AuO₇ScV₂ (space group C2)
functional: r2SCAN
unit cell volume (Z = 2): 301.4 Å³
volume per atom: 13.70 Å³

Ag₃CuIn₂Sn₂ (space group Pm)
functional: PBE
unit cell volume: 171.4 Å³
number of atoms in the cell: 8